First-principles data

Task: estimate the DFT-LDA result for Ta$_{6}$WGe$_{7}$ [C2/m, monoclinic].
Answer: unit cell volume 475.4 Å³ and number of formula units Z 2

Task: estimate the r2SCAN+rVV10 result for TlInP$_{2}$ [I$\bar{4}$2d, tetragonal].
Answer: unit cell volume (Z = 4) 421.3 Å³